Simulation summary

- K3BAs2 in #15: r²SCAN+rVV10 Cv (T = 50 K) 68.4 J/(mol K), Cv (T = 100 K) 105.0 J/(mol K), Cv (T = 200 K) 127.8 J/(mol K), Cv (T = 298 K) 136.2 J/(mol K), Cv (T = 600 K) 144.6 J/(mol K), Cv (T = 1000 K) 147.6 J/(mol K)
- Laves phase KBi2: r²SCAN+rVV10 Cv (T = 50 K) 54.0 J/(mol K), Cv (T = 100 K) 68.4 J/(mol K), Cv (T = 200 K) 73.2 J/(mol K), Cv (T = 298 K) 74.1 J/(mol K), Cv (T = 600 K) 74.7 J/(mol K), Cv (T = 1000 K) 74.7 J/(mol K)
- IrSF in R3m: r²SCAN+rVV10 Cv (T = 50 K) 12.6 J/(mol K), Cv (T = 100 K) 30.6 J/(mol K), Cv (T = 200 K) 54.3 J/(mol K), Cv (T = 298 K) 63.9 J/(mol K), Cv (T = 600 K) 71.7 J/(mol K), Cv (T = 1000 K) 73.8 J/(mol K)
- Ca(H2PO4)2·H2O in #2: r²SCAN+rVV10 Cv (T = 50 K) 41 J/(mol K), Cv (T = 100 K) 99 J/(mol K), Cv (T = 200 K) 176 J/(mol K), Cv (T = 298 K) 232 J/(mol K), Cv (T = 600 K) 328 J/(mol K), Cv (T = 1000 K) 378 J/(mol K); vs measured: heat capacity = 258.82 J/(mol K) for Ca(H2PO4)2(H2O) (single crystal, 298 K)
- Ga2GeS in #122: DFT-r2SCAN Cv (T = 50 K) 26.4 J/(mol K), Cv (T = 100 K) 56.8 J/(mol K), Cv (T = 200 K) 84.0 J/(mol K), Cv (T = 298 K) 92.0 J/(mol K), Cv (T = 600 K) 97.6 J/(mol K), Cv (T = 1000 K) 99.2 J/(mol K)
- BiScS3 in #11: r²SCAN+rVV10 Cv (T = 50 K) 32.5 J/(mol K), Cv (T = 100 K) 70.5 J/(mol K), Cv (T = 200 K) 104.5 J/(mol K), Cv (T = 298 K) 115.0 J/(mol K), Cv (T = 600 K) 122.0 J/(mol K), Cv (T = 1000 K) 124.0 J/(mol K)
- SrBiFeTiO6 in #146: r²SCAN+U Cv (T = 50 K) 37 J/(mol K), Cv (T = 100 K) 90 J/(mol K), Cv (T = 200 K) 165 J/(mol K), Cv (T = 298 K) 201 J/(mol K), Cv (T = 600 K) 235 J/(mol K), Cv (T = 1000 K) 244 J/(mol K)
- PrAlO3 in R-3c: DFT-r2SCAN Cv (T = 50 K) 12.0 J/(mol K), Cv (T = 100 K) 33.0 J/(mol K), Cv (T = 200 K) 70.5 J/(mol K), Cv (T = 298 K) 92.0 J/(mol K), Cv (T = 600 K) 114.5 J/(mol K), Cv (T = 1000 K) 121.0 J/(mol K)
- YAgSe2 in #113: DFT-r2SCAN Cv (T = 50 K) 44.8 J/(mol K), Cv (T = 100 K) 76.8 J/(mol K), Cv (T = 200 K) 92.8 J/(mol K), Cv (T = 298 K) 96.4 J/(mol K), Cv (T = 600 K) 98.8 J/(mol K), Cv (T = 1000 K) 99.6 J/(mol K)
- ilmenite sodium antimonate (NaSbO3): DFT-r2SCAN Cv (T = 50 K) 12.5 J/(mol K), Cv (T = 100 K) 38.0 J/(mol K), Cv (T = 200 K) 74.0 J/(mol K), Cv (T = 298 K) 94.0 J/(mol K), Cv (T = 600 K) 115.0 J/(mol K), Cv (T = 1000 K) 121.0 J/(mol K)
- Ba3Mo2O9 in #167: DFT-r2SCAN Cv (T = 50 K) 78 J/(mol K), Cv (T = 100 K) 148 J/(mol K), Cv (T = 200 K) 232 J/(mol K), Cv (T = 298 K) 277 J/(mol K), Cv (T = 600 K) 325 J/(mol K), Cv (T = 1000 K) 340 J/(mol K)
- octalithium stannate (Li8SnO6) in #148: DFT-r2SCAN Cv (T = 50 K) 15 J/(mol K), Cv (T = 100 K) 70 J/(mol K), Cv (T = 200 K) 195 J/(mol K), Cv (T = 298 K) 267 J/(mol K), Cv (T = 600 K) 342 J/(mol K), Cv (T = 1000 K) 362 J/(mol K)
- K2PtSe2 in #71: r²SCAN+rVV10 Cv (T = 50 K) 51.0 J/(mol K), Cv (T = 100 K) 92.5 J/(mol K), Cv (T = 200 K) 115.0 J/(mol K), Cv (T = 298 K) 120.0 J/(mol K), Cv (T = 600 K) 123.5 J/(mol K), Cv (T = 1000 K) 124.5 J/(mol K)
- sphalerite-type cadmium selenide (CdSe): r²SCAN+rVV10 Cv (T = 50 K) 22.2 J/(mol K), Cv (T = 100 K) 37.2 J/(mol K), Cv (T = 200 K) 46.0 J/(mol K), Cv (T = 298 K) 48.0 J/(mol K), Cv (T = 600 K) 49.4 J/(mol K), Cv (T = 1000 K) 49.8 J/(mol K); vs measured: CdSe (wurtzite, P63mc): heat capacity = 48.8 J/(mol K) (298 K)
- Zn(NH3)CO3 in #33: r²SCAN+rVV10 Cv (T = 50 K) 27.9 J/(mol K), Cv (T = 100 K) 56.7 J/(mol K), Cv (T = 200 K) 92.7 J/(mol K), Cv (T = 298 K) 115.2 J/(mol K), Cv (T = 600 K) 157.5 J/(mol K), Cv (T = 1000 K) 184.5 J/(mol K)
- BaGa2Se4 in #97: r²SCAN+rVV10 Cv (T = 50 K) 70.0 J/(mol K), Cv (T = 100 K) 122.5 J/(mol K), Cv (T = 200 K) 156.8 J/(mol K), Cv (T = 298 K) 165.9 J/(mol K), Cv (T = 600 K) 172.2 J/(mol K), Cv (T = 1000 K) 173.6 J/(mol K)
- AgAuTeS3 in #11: DFT-r2SCAN Cv (T = 50 K) 54.0 J/(mol K), Cv (T = 100 K) 91.8 J/(mol K), Cv (T = 200 K) 127.2 J/(mol K), Cv (T = 298 K) 138.6 J/(mol K), Cv (T = 600 K) 147.0 J/(mol K), Cv (T = 1000 K) 148.8 J/(mol K)
- Lu2ZnO4 in #12: DFT-r2SCAN Cv (T = 50 K) 30.1 J/(mol K), Cv (T = 100 K) 67.9 J/(mol K), Cv (T = 200 K) 116.9 J/(mol K), Cv (T = 298 K) 140.7 J/(mol K), Cv (T = 600 K) 164.5 J/(mol K), Cv (T = 1000 K) 170.8 J/(mol K)
- Cr2TiS4 in #12: DFT-r2SCAN Cv (T = 50 K) 19.6 J/(mol K), Cv (T = 100 K) 74.2 J/(mol K), Cv (T = 200 K) 135.1 J/(mol K), Cv (T = 298 K) 154.7 J/(mol K), Cv (T = 600 K) 169.4 J/(mol K), Cv (T = 1000 K) 172.9 J/(mol K)
- Ba2ZnSi2S7 in #15: r²SCAN+rVV10 Cv (T = 50 K) 79 J/(mol K), Cv (T = 100 K) 156 J/(mol K), Cv (T = 200 K) 230 J/(mol K), Cv (T = 298 K) 262 J/(mol K), Cv (T = 600 K) 288 J/(mol K), Cv (T = 1000 K) 295 J/(mol K)
- laurionite-type barium hydroxychloride (Ba(OH)Cl): DFT-r2SCAN Cv (T = 50 K) 26.4 J/(mol K), Cv (T = 100 K) 50.4 J/(mol K), Cv (T = 200 K) 69.6 J/(mol K), Cv (T = 298 K) 78.0 J/(mol K), Cv (T = 600 K) 87.2 J/(mol K), Cv (T = 1000 K) 90.8 J/(mol K)
- BaSr3S4 in P4/mmm: r²SCAN+rVV10 Cv (T = 50 K) 63.2 J/(mol K), Cv (T = 100 K) 134.4 J/(mol K), Cv (T = 200 K) 178.4 J/(mol K), Cv (T = 298 K) 189.6 J/(mol K), Cv (T = 600 K) 196.8 J/(mol K), Cv (T = 1000 K) 198.4 J/(mol K)
- Mn4Al3 in C2/m: DFT-r2SCAN Cv (T = 50 K) 27.3 J/(mol K), Cv (T = 100 K) 88.2 J/(mol K), Cv (T = 200 K) 142.8 J/(mol K), Cv (T = 298 K) 158.9 J/(mol K), Cv (T = 600 K) 170.8 J/(mol K), Cv (T = 1000 K) 172.9 J/(mol K)
- Y2In2SeS3 in P3m1: r²SCAN+rVV10 Cv (T = 50 K) 79.2 J/(mol K), Cv (T = 100 K) 138.4 J/(mol K), Cv (T = 200 K) 179.2 J/(mol K), Cv (T = 298 K) 189.6 J/(mol K), Cv (T = 600 K) 196.8 J/(mol K), Cv (T = 1000 K) 198.4 J/(mol K)